When Pt2Ce (Fd-3m) is calculated with r2SCAN, the unscreened Drude plasma frequency ħω_p is 2.46 eV, the lowest plasmon energy ħω_pl is 12.66 eV, the Q_LSP (−ε′/ε″) at 633 nm is 0.14, the opaque-surface solar absorptance α_sol is 39 %, the VLT (10 nm film) is 21 % and the mean ε2 over 800–2500 nm (interband only, no Drude term) is 53. When Sc2ZrCu4Si4 (Immm) is calculated with r2SCAN, the CIE L* is 77, the a* value is -3, the b* (CIELAB color) is 1 and the CIELAB chroma C* is 3. When FeHP2O7 (P2_1/c) is calculated with r2SCAN+U, the shortest H–O distance is 1.00 Å, the shortest P–O distance is 1.50 Å and the shortest Fe–O distance is 1.93 Å. We ran r2SCAN on ScRh3Si2 (Imma) (remark: metallic, and in good metals electrons carry most of the heat) and found that its K/μ is 1.85, its longitudinal elastic wave velocity (vl) is 6.42 km/s, its shear sound velocity is 3.60 km/s, its average sound velocity is 4.00 km/s, its Debye temperature TD is 481 K and its κL,min is 1.2 W/(m·K).